{"compound": "scandium tellurate (Sc2TeO6)", "space_group": "P42/mnm", "system": "nitrogen atom occupying an oxygen lattice site (N_O), 8j, frac. coords. 0.31 0.31 0.35", "method": "r2SCAN with HSE06 band edges", "E_ZPL (electron capture, initial charge 0) [eV]": 2.18, "E_rel (e⁻ capture at q = 0) [eV]": 1.03, "mean phonon energy of the q → q − 1 electron-capture transition with q = 0 [meV]": 63, "Huang–Rhys factor (lower bound) for electron capture in the 0 charge state": 16.4, "classical barrier for electron capture by multiphonon emission at a center of charge 0 [eV]": 0.33, "luminescence band maximum for radiative capture of an electron by the defect with charge 0 [eV]": 1.16}
{"compound": "scrutinyite-type tin dioxide", "system": "aluminum atom occupying a tin lattice site (Al_Sn)", "method": "r2SCAN with HSE06 band edges", "remark": "further charges may be stable", "E_ZPL (electron capture, initial charge 0) [eV]": 1.66, "E_rel (e⁻ capture at q = 0) [eV]": 1.09, "mean phonon energy of the q → q − 1 electron-capture transition with q = 0 [meV]": 54, "Huang–Rhys factor (lower bound) for electron capture in the 0 charge state": 20.3, "classical barrier for electron capture by multiphonon emission at a center of charge 0 [eV]": 0.07}
{"compound": "Sr2Zr3O8", "space_group": "C2/m", "system": "strontium-on-zirconium antisite defect (Sr_Zr), 4h site at (0, 0.26, 0.5)", "method": "r2SCAN with HSE06 band edges", "E_ZPL (electron capture, initial charge -1) [eV]": 3.84, "E_rel (e⁻ capture at q = -1) [eV]": 1.29, "mean phonon energy of the q → q − 1 electron-capture transition with q = -1 [meV]": 48, "Huang–Rhys factor (lower bound) for electron capture in the -1 charge state": 26.8, "classical barrier for electron capture by multiphonon emission at a center of charge -1 [eV]": 1.27, "luminescence band maximum for radiative capture of an electron by the defect with charge -1 [eV]": 2.55}
{"compound": "PbB4O7", "space_group": "Pmn21", "system": "Pb vacancy", "method": "r2SCAN with HSE06 band edges", "E_ZPL (electron capture, initial charge -1) [eV]": 4.39, "E_rel (e⁻ capture at q = -1) [eV]": 1.62, "mean phonon energy of the q → q − 1 electron-capture transition with q = -1 [meV]": 109, "classical barrier for electron capture by multiphonon emission at a center of charge -1 [eV]": 1.19, "luminescence band maximum for radiative capture of an electron by the defect with charge -1 [eV]": 2.77, "FWHM at room temperature of the luminescence from electron capture by a centre of charge -1 [eV]": 1.00}
{"compound": "CaY2ZrO6", "space_group": "R3", "system": "missing calcium atom (v_Ca)", "method": "r2SCAN with HSE06 band edges", "remark": "further charges may be stable", "E_ZPL (electron capture, initial charge -1) [eV]": 4.47, "E_rel (e⁻ capture at q = -1) [eV]": 1.34, "mean phonon energy of the q → q − 1 electron-capture transition with q = -1 [meV]": 56, "Huang–Rhys factor (lower bound) for electron capture in the -1 charge state": 24.1, "classical barrier for electron capture by multiphonon emission at a center of charge -1 [eV]": 1.84, "luminescence band maximum for radiative capture of an electron by the defect with charge -1 [eV]": 3.14}
{"compound": "double perovskite La2MgPtO6", "system": "fluorine atom occupying an oxygen lattice site (F_O), Wyckoff 4e, x = 0.34, y = 0.21, z = 0.04", "method": "r2SCAN with HSE06 band edges", "zero-phonon line energy E_ZPL for capture of a hole by the defect with charge 0 [eV]": 2.09, "Franck-Condon shift dFC for capture of a hole by a center of charge 0 [eV]": 1.25, "mean phonon energy of the q → q + 1 hole-capture transition with q = 0 [meV]": 47, "S (Huang–Rhys, lower bound) for h⁺ capture at q = 0": 26.6, "classical activation energy for non-radiative capture of a hole by the defect with charge 0 [eV]": 0.14, "peak photon energy emitted if hole capture by the 0 charge state is radiative [eV]": 0.84}
{"compound": "BaPd2S4", "space_group": "P21/m", "system": "fluorine atom occupying a sulfur lattice site (F_S), Wyckoff 2e, x = 0.8, y = 0.25, z = 0.51", "method": "r2SCAN with HSE06 band edges", "zero-phonon line energy E_ZPL for capture of a hole by the defect with charge -1 [eV]": 0.93, "Franck-Condon shift dFC for capture of a hole by a center of charge -1 [eV]": 0.34, "mean phonon energy of the q → q + 1 hole-capture transition with q = -1 [meV]": 15, "S (Huang–Rhys, lower bound) for h⁺ capture at q = -1": 22.4, "classical activation energy for non-radiative capture of a hole by the defect with charge -1 [eV]": 0.26, "peak photon energy emitted if hole capture by the -1 charge state is radiative [eV]": 0.60}
{"compound": "Zr(PO4)F", "space_group": "C2/c", "system": "nitrogen atom occupying an oxygen lattice site (N_O), crystallographic site 8f, atomic coordinates (0.16, 0.01, 0.41)", "method": "r2SCAN with HSE06 band edges", "E_ZPL (electron capture, initial charge 0) [eV]": 3.34, "E_rel (e⁻ capture at q = 0) [eV]": 1.57, "mean phonon energy of the q → q − 1 electron-capture transition with q = 0 [meV]": 78, "Huang–Rhys factor (lower bound) for electron capture in the 0 charge state": 20.0, "classical barrier for electron capture by multiphonon emission at a center of charge 0 [eV]": 0.50, "luminescence band maximum for radiative capture of an electron by the defect with charge 0 [eV]": 1.77}